Simulation summary

According to r2SCAN meta-GGA, barium dititanate [Pnma] has a conventional cell volume of 440.9 Å³ and a number of formula units Z of 4.
At the PET-OMAD-S (machine-learned potential) level, Nb2MoAs6 [C222] (remark: doubtful: it relaxed to a cell whose proportions differ from the given one's by over 8%) shows a conventional cell volume of 292.5 Å³ and a number of formula units Z of 2.